DFT results

## Ac3TmP2N6 (space group P-3m1)
HSE06 hybrid DFT results
remark: 4f levels left out
calculated band gap E_g: 1.99 eV

## RuSc6P2 (space group P-62m)
DFT (PBEsol) results
V/N: 18.6 Å3/atom

## Cs2TeBr4I2 (space group I4/mmm)
HISS results
minimum optical phonon frequency ω_min at the Γ point (imaginary modes negative): 11.08 1/cm

## AlFe2Ge (space group Fm-3m)
r2SCAN + SOC results
Fe orbital magnetic moment (spin quantization axis along a): 0.035 Bohr magnetons